When RuIr (No. 187) is calculated with rSCAN, the cell volume is 27.67 Å³ and the number of formula units Z is 1.
When Zr2SiGe (No. 71) is calculated with DFT (PBE), the unit cell volume is 151.2 Å³ and the number of formula units Z is 2.